Simulation summary

Q: What does r2SCAN+rVV10 with HSE06 band edges give for ZrS2 monolayer supported on Cu (111) (remark: this method failed a lab check: a barrier's change between two contacts, against spectra)?
A: The electron Schottky barrier is 0.32 eV and the hole Schottky barrier is 1.666 eV.